Computed values

LDA run on SrMgAu2Ga2 intermetallic in P-3m1, trigonal finished: density of states N(E) averaged over approximately EF ± 0.2 eV = 0.355 states/eV per atom
r2SCAN with spin–orbit coupling run on AgMg2InS4 in I-42m, electrons finished: absolute Seebeck coefficient S(T = 600 K) at doping level N = 1e+18 cm⁻³ = -404 μV K⁻¹, absolute Seebeck coefficient S(T = 600 K) at doping level N = 1e+19 cm⁻³ = -214 μV K⁻¹, absolute Seebeck coefficient S(T = 600 K) at doping level N = 1e+20 cm⁻³ = -72 μV K⁻¹